{"compound": "In0.6875Al0.1875Ga0.125As/InP interface, strained to InP (110)", "method": "HSE06 with spin–orbit coupling", "conduction band offset Ec(second layer) − Ec(first layer) [eV]": 0.153, "valence band offset Ev(first layer) − Ev(second layer) [eV]": 0.415, "calculated band gap Eg of the first layer [eV]": 0.816, "calculated band gap Eg of the second layer [eV]": 1.384}
{"compound": "Ag0.5Na0.5NbO3/KNbO3 interface, strained to SrTiO3 (001)", "method": "a dielectric-dependent hybrid with spin–orbit coupling", "remark": "this method failed a lab check: barrier for electrons", "conduction band offset Ec(second layer) − Ec(first layer) [eV]": -0.229}
{"compound": "Ba0.5Pb0.5HfO3/BaZrO3 on BaZrO3(001)", "method": "a dielectric-dependent hybrid with spin–orbit coupling", "remark": "this method failed a lab check: barrier for electrons", "conduction band offset Ec(second layer) − Ec(first layer) [eV]": 0.246}
{"compound": "In0.4375Ga0.5625As0.3125P0.6875/In0.4375Al0.25Ga0.3125As0.125P0.875 interface, strained to GaAs (001)", "method": "HSE06 with spin–orbit coupling", "conduction band offset Ec(second layer) − Ec(first layer) [eV]": 0.248, "valence band offset Ev(first layer) − Ev(second layer) [eV]": 0.294, "calculated band gap Eg of the first layer [eV]": 1.565, "calculated band gap Eg of the second layer [eV]": 2.107}
{"compound": "AgNb0.75Ta0.25O3/SrSnO3 interface, strained to AgNb0.75Ta0.25O3 (001)", "method": "a dielectric-dependent hybrid with spin–orbit coupling", "remark": "this method failed a lab check: barrier for electrons", "conduction band offset Ec(second layer) − Ec(first layer) [eV]": 0.786}
{"compound": "GaSb/In0.125Ga0.875As0.3125Sb0.6875 interface, strained to In0.125Ga0.875As0.3125Sb0.6875 (001)", "method": "HSE06 with spin–orbit coupling", "conduction band offset Ec(second layer) − Ec(first layer) [eV]": -0.381, "valence band offset Ev(first layer) − Ev(second layer) [eV]": 0.169, "calculated band gap Eg of the first layer [eV]": 0.666, "calculated band gap Eg of the second layer [eV]": 0.453}
{"compound": "MgSe0.9375S0.0625/InP interface, strained to InP (110)", "method": "HSE06 with spin–orbit coupling", "remark": "this method failed a lab check: barrier for electrons", "conduction band offset Ec(second layer) − Ec(first layer) [eV]": -0.758}
{"compound": "β-Ga1.5Al0.5O3/β-In0.5Al1.5O3 interface, strained to β-AlGaO3 (001)", "method": "a dielectric-dependent hybrid with spin–orbit coupling", "conduction band offset Ec(second layer) − Ec(first layer) [eV]": 0.288, "calculated band gap Eg of the first layer [eV]": 5.659, "calculated band gap Eg of the second layer [eV]": 6.143}
{"compound": "In0.1875Al0.6875Ga0.125N/Ga0.875In0.125N interface, strained to GaN (10−10)", "method": "HSE06 with spin–orbit coupling", "conduction band offset Ec(second layer) − Ec(first layer) [eV]": -0.478, "calculated band gap Eg of the first layer [eV]": 3.73, "calculated band gap Eg of the second layer [eV]": 2.77}
{"compound": "β-AlGaO3/β-Ga1.75Al0.25O3 interface, strained to β-Ga1.75Al0.25O3 (010)", "method": "a dielectric-dependent hybrid with spin–orbit coupling", "conduction band offset Ec(second layer) − Ec(first layer) [eV]": -0.840, "calculated band gap Eg of the first layer [eV]": 6.194, "calculated band gap Eg of the second layer [eV]": 5.310}
{"compound": "Cd0.5625Zn0.4375Se/Mg0.75Cd0.25Se interface, strained to Zn0.375Cd0.625Se (001)", "method": "HSE06 with spin–orbit coupling", "conduction band offset Ec(second layer) − Ec(first layer) [eV]": 0.621, "valence band offset Ev(first layer) − Ev(second layer) [eV]": 0.571, "calculated band gap Eg of the first layer [eV]": 1.67, "calculated band gap Eg of the second layer [eV]": 2.86}
{"compound": "Mg0.1875Cd0.8125Te/MgTe interface, strained to CdTe (001)", "method": "HSE06 with spin–orbit coupling", "conduction band offset Ec(second layer) − Ec(first layer) [eV]": 0.834, "valence band offset Ev(first layer) − Ev(second layer) [eV]": 0.545, "calculated band gap Eg of the first layer [eV]": 1.555, "calculated band gap Eg of the second layer [eV]": 2.935}
{"compound": "In0.0625Ga0.9375As0.6875Sb0.3125/Ga0.5In0.5As interface, strained to InP (001)", "method": "HSE06 with spin–orbit coupling", "conduction band offset Ec(second layer) − Ec(first layer) [eV]": -0.273, "valence band offset Ev(first layer) − Ev(second layer) [eV]": 0.319, "calculated band gap Eg of the first layer [eV]": 0.605, "calculated band gap Eg of the second layer [eV]": 0.652}
{"compound": "In0.625Ga0.375As0.5625Sb0.4375/InAs interface, strained to InAs (001)", "method": "HSE06 with spin–orbit coupling", "conduction band offset Ec(second layer) − Ec(first layer) [eV]": -0.287, "valence band offset Ev(first layer) − Ev(second layer) [eV]": 0.376, "calculated band gap Eg of the first layer [eV]": 0.211, "calculated band gap Eg of the second layer [eV]": 0.300}
{"compound": "AgSb0.75Ta0.25O3/PbTi0.75Sn0.25O3 interface, strained to AgSb0.75Ta0.25O3 (001)", "method": "a dielectric-dependent hybrid with spin–orbit coupling", "remark": "this method failed a lab check: barrier for electrons", "conduction band offset Ec(second layer) − Ec(first layer) [eV]": 0.893}
{"compound": "GaSb/AlSb0.875As0.125 interface, strained to GaSb (001)", "method": "HSE06 with spin–orbit coupling", "conduction band offset Ec(second layer) − Ec(first layer) [eV]": 0.406, "valence band offset Ev(first layer) − Ev(second layer) [eV]": 0.513, "calculated band gap Eg of the first layer [eV]": 0.589, "calculated band gap Eg of the second layer [eV]": 1.508}
{"compound": "Hg0.0625Zn0.375Mg0.5625S/Cd0.1875Zn0.8125Se interface, strained to GaAs (110)", "method": "HSE06 with spin–orbit coupling", "conduction band offset Ec(second layer) − Ec(first layer) [eV]": -0.283, "valence band offset Ev(first layer) − Ev(second layer) [eV]": -1.053, "calculated band gap Eg of the first layer [eV]": 3.409, "calculated band gap Eg of the second layer [eV]": 2.072}
{"compound": "NaNb0.5Ta0.5O3/KTaO3 interface, strained to CaHfO3 (001)", "method": "a dielectric-dependent hybrid with spin–orbit coupling", "remark": "this method failed a lab check: barrier for electrons", "conduction band offset Ec(second layer) − Ec(first layer) [eV]": 0.081}
{"compound": "Ga0.6875In0.3125P/Ga0.9375Al0.0625As interface, strained to Al0.25Ga0.75As (001)", "method": "HSE06 with spin–orbit coupling", "conduction band offset Ec(second layer) − Ec(first layer) [eV]": -0.220, "valence band offset Ev(first layer) − Ev(second layer) [eV]": -0.359, "calculated band gap Eg of the first layer [eV]": 1.95, "calculated band gap Eg of the second layer [eV]": 1.37}
{"compound": "ZnTe0.3125S0.6875/Zn0.3125Mg0.6875S0.875Te0.125 interface, strained to GaAs (001)", "method": "HSE06 with spin–orbit coupling", "conduction band offset Ec(second layer) − Ec(first layer) [eV]": 0.269, "valence band offset Ev(first layer) − Ev(second layer) [eV]": 0.888, "calculated band gap Eg of the first layer [eV]": 2.033, "calculated band gap Eg of the second layer [eV]": 3.191}
{"compound": "β-Al0.5In0.25Ga1.25O3/β-Ga0.5Al1.5O3 interface, strained to β-Al0.5Ga1.5O3 (001)", "method": "a dielectric-dependent hybrid with spin–orbit coupling", "conduction band offset Ec(second layer) − Ec(first layer) [eV]": 1.14, "calculated band gap Eg of the first layer [eV]": 5.24, "calculated band gap Eg of the second layer [eV]": 6.75}
{"compound": "Ga0.6875Al0.3125Sb/InAs interface, strained to InAs (001)", "method": "HSE06 with spin–orbit coupling", "conduction band offset Ec(second layer) − Ec(first layer) [eV]": -1.204, "valence band offset Ev(first layer) − Ev(second layer) [eV]": 0.508, "calculated band gap Eg of the first layer [eV]": 0.996, "calculated band gap Eg of the second layer [eV]": 0.300}
{"compound": "AlP0.8125As0.1875/GaAs interface, strained to GaP0.875Sb0.125 (001)", "method": "HSE06 with spin–orbit coupling", "conduction band offset Ec(second layer) − Ec(first layer) [eV]": 0.420, "valence band offset Ev(first layer) − Ev(second layer) [eV]": -1.11, "calculated band gap Eg of the first layer [eV]": 2.12, "calculated band gap Eg of the second layer [eV]": 1.43}
{"compound": "Al0.125Ga0.875As/GaAs0.5625P0.4375 on GaAs(001)", "method": "HSE06 with spin–orbit coupling", "conduction band offset Ec(second layer) − Ec(first layer) [eV]": 0.183, "valence band offset Ev(first layer) − Ev(second layer) [eV]": 0.0495, "calculated band gap Eg of the first layer [eV]": 1.44, "calculated band gap Eg of the second layer [eV]": 1.67}
{"compound": "In0.125Al0.1875Ga0.6875N/In0.1875Al0.0625Ga0.75N interface, strained to ZnO (0001)", "method": "HSE06 with spin–orbit coupling", "conduction band offset Ec(second layer) − Ec(first layer) [eV]": -0.234, "calculated band gap Eg of the first layer [eV]": 2.900, "calculated band gap Eg of the second layer [eV]": 2.619}
{"compound": "Ge/Si0.125Ge0.84375Sn0.03125 interface, strained to Ge (001)", "method": "HSE06 with spin–orbit coupling", "conduction band offset Ec(second layer) − Ec(first layer) [eV]": 0.0169, "valence band offset Ev(first layer) − Ev(second layer) [eV]": 0.0507, "calculated band gap Eg of the first layer [eV]": 0.716, "calculated band gap Eg of the second layer [eV]": 0.783}
{"compound": "Si0.78125Ge0.125Sn0.09375/Ge0.75Si0.25 interface, strained to Ge0.96875Sn0.03125 (001)", "method": "HSE06 with spin–orbit coupling", "conduction band offset Ec(second layer) − Ec(first layer) [eV]": 0.376, "valence band offset Ev(first layer) − Ev(second layer) [eV]": -0.214, "calculated band gap Eg of the first layer [eV]": 0.549, "calculated band gap Eg of the second layer [eV]": 0.710}
{"compound": "BaSnO3/LaLu0.5Al0.5O3 interface, strained to NdScO3 (001)", "method": "a dielectric-dependent hybrid with spin–orbit coupling", "remark": "this method failed a lab check: barrier for electrons", "conduction band offset Ec(second layer) − Ec(first layer) [eV]": 3.625}
{"compound": "In0.375Al0.4375Ga0.1875N/Al0.8125In0.1875N interface, strained to In0.1875Ga0.8125N (0001)", "method": "HSE06 with spin–orbit coupling", "conduction band offset Ec(second layer) − Ec(first layer) [eV]": 0.860, "calculated band gap Eg of the first layer [eV]": 2.471, "calculated band gap Eg of the second layer [eV]": 3.656}
{"compound": "AlSb0.125As0.875/Ga0.4375Al0.5625As interface, strained to GaAs (001)", "method": "HSE06 with spin–orbit coupling", "conduction band offset Ec(second layer) − Ec(first layer) [eV]": 0.285, "valence band offset Ev(first layer) − Ev(second layer) [eV]": 0.047, "calculated band gap Eg of the first layer [eV]": 1.624, "calculated band gap Eg of the second layer [eV]": 1.956}
{"compound": "Si0.1875Ge0.8125/Si0.5Ge0.5 on Ge(001)", "method": "HSE06 with spin–orbit coupling", "conduction band offset Ec(second layer) − Ec(first layer) [eV]": -0.329, "valence band offset Ev(first layer) − Ev(second layer) [eV]": 0.173, "calculated band gap Eg of the first layer [eV]": 0.824, "calculated band gap Eg of the second layer [eV]": 0.668}
{"compound": "PbZrO3/Ba0.5Pb0.5Zr0.75Hf0.25O3 on PbSnO3(001)", "method": "a dielectric-dependent hybrid with spin–orbit coupling", "remark": "this method failed a lab check: barrier for electrons", "conduction band offset Ec(second layer) − Ec(first layer) [eV]": 0.356}